{"compound": "NbVB2 (niobium vanadium boride)", "space_group": "Amm2", "method": "MACE-MPA-0 (machine-learned potential)", "remark": "without LO-TO splitting", "highest-frequency Γ mode without LO–TO splitting [cm^-1]": 685}
{"compound": "ordered Sc0.25In0.5Al0.25N", "space_group": "Cmmm", "method": "SevenNet-0 (machine-learned potential)", "remark": "without LO-TO splitting", "highest-frequency Γ mode without LO–TO splitting [cm^-1]": 632}
{"compound": "TiO", "space_group": "P-62m", "system": "+1.5% biaxial strain in the (0001) plane", "method": "hybrid DFT (HSE06)", "remark": "without LO-TO splitting", "highest-frequency Γ mode without LO–TO splitting [cm^-1]": 574}
{"compound": "intermetallic MoPd2Au2", "space_group": "P-3m1", "method": "hybrid DFT (HSE06)", "remark": "without LO-TO splitting", "highest-frequency Γ mode without LO–TO splitting [cm^-1]": 223}